Computed values

compound; space group; method; Mo spin magnetic moment ms [μB]
Mo3Sb7 (molybdenum antimonide); Im-3m, cubic; r2SCAN0; 0.48